With DFT (r2SCAN), we obtain for cubic VCoRhZn (F-43m, No. 216) an absorptive part of the interband relative permittivity at 0.5 eV of 43, an absorptive part of the interband relative permittivity at 0.75 eV of 39, an absorptive part of the interband relative permittivity at 1 eV of 39, an absorptive part of the interband relative permittivity at 1.25 eV of 33, an absorptive part of the interband relative permittivity at 1.5 eV of 31 and an absorptive part of the interband relative permittivity at 2 eV of 47.
Calculations on a Hf-on-W substitution (HfW) (site 2 of 2) in hexagonal W4Mo3C7 (P-6m2, No. 187) (dopant: Hf, 8.33%) with DFT (r2SCAN) yield a lattice constant a of 2.923 Å, a unit cell dimension c of 19.83 Å, a ⟨dNN⟩ (dopant site, 6-fold coordination) of 2.277 Å and a ΔV/V (per-atom volumes) of 0.947 %.
Calculations on a C-on-P substitution (CP) in triclinic BaSi7P10 (P1, No. 1) (1a site at (0.35, 0.43, 0.25)) with r2SCAN with HSE06 band edges yield a number of unpaired electrons in the 0 charge state of 1 and a number of unpaired electrons in the -1 charge state of 0.00.
With r2SCAN+rVV10, we obtain for monoclinic La4SiSbSe2 (P2/m, No. 10) a n(Sb 5s) per atom summed over filled states of 1.4, an occupied Sb 5s band center relative to the Fermi level of -9.09 eV, a n(Sb 5p) per atom summed over filled states of 3.7, an occupied Sb 5p band center relative to the Fermi level of -2.22 eV, a n(Se 4p) per atom summed over filled states of 4.6 and an occupied Se 4p band center relative to the Fermi level of -3.99 eV.
Calculations on monoclinic Si6C4SnGe (Cm, No. 8) with DFT (r2SCAN) yield a mean Sn–neighbor distance (3 nearest neighbors) of 2.196 Å and a mean Ge–neighbor distance (3 nearest neighbors) of 2.040 Å.
With r2SCAN + spin-orbit coupling, we obtain for p-type transport in orthorhombic BaMgH4 (Cmcm, No. 63) a maximum power factor divided by relaxation time at 300 K of 3.1 ×10¹⁰ W/(m K² s), a maximum power factor divided by relaxation time at 600 K of 8.5 ×10¹⁰ W/(m K² s) and a maximum power factor divided by relaxation time at 900 K of 15 ×10¹⁰ W/(m K² s).
Calculations on the (100) surface plane of tetragonal BaIrRhSi2 (I-4m2, No. 119) (6.1 Å thin film) with DFT (r2SCAN) yield a computed band gap Eg of 0.00 eV.
Calculations on a N monovacancy (VN) in spinel Sn3N4 with r2SCAN with HSE06 band edges yield a zero-phonon transition energy for electron capture by the q = +2 defect of 0.89 eV, a mean phonon energy of the q → q − 1 electron-capture transition with q = +2 of 41 meV and a configuration-coordinate crossing-point barrier for electron capture by the +2 charge state of 0.11 eV.
With DFT (r2SCAN), we obtain for Chevrel-phase TlMo6Se8 a shear elastic modulus of 19.1 GPa, a modulus of elasticity of 50.1 GPa, a Poisson ratio (ν) of 0.31, a crystallographic density Dx of 7.02 g/cm³, a K of 43.1 GPa and a universal anisotropy factor AU of 2.5.
Calculations on orthorhombic CaCuCoF7 (Imma, No. 74) with r2SCAN+U yield a crystallographic density Dx of 3.79 g/cm³ and an energy above the convex hull of competing phases of 57 meV per atom.
Calculations on monoclinic Cs2Pu2O7 (C2/m, No. 12) with r2SCAN shifted to the HSE06 gap yield a refractive index at 589 nm normal to the ab plane of 2.08, a nb(589 nm) of 2.29 and a refractive index at 589 nm for light polarized along a of 2.46.
Calculations on hexagonal Hf2TlC (P63/mmc, No. 194) with r2SCAN + spin-orbit coupling (remark: The undoped crystal's own electrons and holes change the coefficient by 10 μV/K or more up to 10²¹ per cm³ at 300 K, up to 10²¹ at 600 K and up to 10²¹ at 900 K, and the second set's often at heavier doping and lower temperature too. Those values hang on the overlap, and on giving electrons and holes the same relaxation time. r2SCAN can close a real gap. HSE06 gives these bands no gap) yield an intrinsic Seebeck coefficient along the a axis at 300 K of 7 μV K⁻¹, an intrinsic Seebeck coefficient along the a axis at 600 K of 13 μV K⁻¹, an intrinsic Seebeck coefficient along the a axis at 900 K of 18 μV K⁻¹, an intrinsic Seebeck coefficient along the c axis at 300 K of 12 μV K⁻¹ and an intrinsic Seebeck coefficient along the c axis at 900 K of -17 μV K⁻¹.
Calculations on the (100) surface plane of monoclinic Sr2Ge3O8 (C2/m, No. 12) (top layer Sr, then O, from the bulk band edges) with DFT (r2SCAN) yield a surface electron affinity (EA) of -0.87 eV.
Calculations on trigonal ordered MoTe0.5Se1.5 (P3m1, No. 156) with r2SCAN+rVV10 yield an average Bader charge of Mo of 0.97 e, an average Bader charge of Te of -0.29 e and an average Bader charge of Se of -0.55 e.
Calculations on trigonal BaNbBiO6 (P312, No. 149) with hybrid DFT (HSE06) yield a computed band gap Eg of 2.89 eV.
Calculations on orthorhombic In2TiO3 (Pnma, No. 62) with r2SCAN+U yield an E_above_hull of 119 meV per atom and a crystallographic density Dx of 5.04 g/cm³.
Calculations on Sb on the Te site (SbTe) in rhombohedral CdAlSbTe (R3m, No. 160) (growth conditions giving the lowest defect formation energy) with r2SCAN+rVV10 with HSE06 band edges yield an E_form (EF at midgap) of 0.22 eV.
With DFT-LDA, we obtain for cubic Zn4GeSb3 (Pm-3m, No. 221) (remark: doubtful) a DOS near EF (about ±0.2 eV) of 0.453 states/eV per atom.
With DFT (r2SCAN), we obtain for orthorhombic Ag5AuZn2 (Pbam, No. 55) a ⟨ε2^inter⟩ (800–2500 nm) of 29.
Calculations on monoclinic YbThSi2O7 (C2, No. 5) with r2SCAN shifted to the HSE06 gap yield a computed absorption onset energy minus bandgap of 0.12 eV, a threshold energy for direct absorption of 10 per micrometer of 2.49 eV, an α at 589 nm (direct transitions only) of 7.1 per μm and an ideal solar cell efficiency η (thickness L = 0.5 μm, direct absorption) of 23.6 %.
Calculations on zircon-type GdVO4 with DFT (r2SCAN) yield a shear elastic modulus of 49 GPa and a modulus of elasticity of 130 GPa.
With DFT (r2SCAN), we obtain for tetragonal BaAg2As2 (P4/mmm, No. 123) a shear elastic modulus of 20.8 GPa, a modulus of elasticity of 55.8 GPa, a Poisson ratio (ν) of 0.34, a crystallographic density Dx of 7.01 g/cm³, a K of 59.7 GPa and a universal anisotropy factor AU of 0.35.
Calculations on orthorhombic AgSbOS (Pbcm, No. 57) with DFT (r2SCAN) yield a m*_DOS (electrons) of 1.1 mₑ, a conduction-band effective DOS at 300 K of 2.7e+19 cm^-3, an energy separation between the two lowest conduction bands of 0.14 eV, a hole effective mass mh* of 2.7 mₑ, a hole DOS effective mass of 5.7 mₑ and a VB effective density of states at 300 K of 3.4e+20 cm^-3.
Calculations on Ag2CuSnS4 (I-4) with hybrid DFT (HSE06) yield a computed band gap Eg of 0.00 eV.
Calculations on the (11-1) surface plane of triclinic Y5GaS9 (P-1, No. 2) (top layer Y5S9, then 2 Ga, from the bulk band edges) with hybrid DFT (HSE06) yield a valence band maximum below the vacuum level of 6.17 eV.
Calculations on tetragonal LaZn2In2 (I4/mmm, No. 139) with DFT (r2SCAN) yield a magnitude of CQ(Zn) of 4.82 MHz, a frequency of the uppermost Zn NQR line of 1.44 MHz, an EFG Vzz (In) of -11.1 ×10²¹ V/m², a ηQ(In) of 0.00, a magnitude of CQ(In) of 207 MHz and a frequency of the uppermost In NQR line of 34.4 MHz.
Calculations on triclinic AuSnF6 (P-1, No. 2) with r2SCAN+rVV10 yield a cell volume per atom of 14.3 A^3/atom.
Calculations on hexagonal HoPtSn (P-62m, No. 189) with DFT (r2SCAN) yield a holmium phonon band centre of 100 cm-1, a platinum phonon band centre of 93 cm-1 and a tin phonon band centre of 137 cm-1.
Calculations on tetragonal Ag2ZnSnTe4 (I-4, No. 82) with r2SCAN+rVV10 and r2SCAN (remark: signs depend on the cell's orientation) yield a piezoelectric charge constant (d14) of -4.9 pC/N, a piezoelectric charge constant (d15) of -0.1 pC/N, a piezoelectric charge constant (d31) of -0.6 pC/N and a piezoelectric charge constant (d36) of -1.5 pC/N.
Calculations on orthorhombic GaBi (Cmcm, No. 63) with r2SCAN+rVV10 yield a magnitude of CQ(Bi) of 23.0 MHz and a frequency of the uppermost Bi NQR line of 3.71 MHz.
Calculations on orthorhombic Ag2HfS3 (Cmce, No. 64) with DFT (r2SCAN) yield a net magnetization of 0.00 μ_B/atom.
With r2SCAN+rVV10, we obtain for orthorhombic Sr2ZnBiSb (Cmc21, No. 36) a u_rms(Sr) along a at 298 K of 0.110 Å, a root-mean-square displacement of strontium atoms along b at 298 K of 0.125 Å, an rms thermal displacement of Sr atoms parallel to c at 298 K of 0.155 Å, a u_rms(Zn) along a at 298 K of 0.110 Å, a root-mean-square displacement of zinc atoms along b at 298 K of 0.136 Å and an rms thermal displacement of Zn atoms parallel to c at 298 K of 0.142 Å.